Compound	Space group	Theory	Inversion energy by G0W0 (negative if inverted) [eV]	Margin of the class by G0W0 [eV]
Bi2GeTe4	R-3m	G0W0 from HSE06 with spin-orbit coupling	0.18	0.18
rhombohedral As2Se3 (arsenic(III) selenide)	#166	G0W0 from HSE06 with spin-orbit coupling	0.78	0.78